Computed values

## BeAg₂SiS₄ in I-4, Ag monovacancy (V(Ag)), 2c position, (x, y, z) = (0, 0.5, 0.25), growth chemical potentials minimizing the defect's E_form
r²SCAN with HSE06 band edges results
energy of formation for net charge +1 with the electron chemical potential at the VBM: 1.40 eV
energy of formation for net charge 0 with the electron chemical potential at the VBM: 1.22 eV
energy of formation for net charge -1 with the electron chemical potential at the VBM: 1.41 eV

## Sn₂Cu₂O₅ in P1
r²SCAN+rVV10 results
site magnetic moment (max.): 0.59 Bohr magnetons
saturation magnetisation μ_0M_s: 0.00 T
absolute value of the spin polarization at E_F: 3 %
energy change from FM to the most stable non-FM ordering: -50 meV per magnetic atom

## CuGa4MnSe8 in R3m
HSE06 results
calculated band-gap energy: 0.00 eV

## Zr6VSb2 in P-62m
r²SCAN results
maximum local spin magnetic moment μ_spin within a sphere: 1.31 Bohr magnetons